{"compound": "orthorhombic AgCd2AlS4", "space_group": "Pmn2_1", "method": "DD-RSH-CAM", "calculated band gap by DD-RSH-CAM [eV]": 3.31}
{"compound": "orthorhombic Rb2HfS3", "space_group": "Pnma", "method": "DD-RSH-CAM", "calculated band gap by DD-RSH-CAM [eV]": 4.07}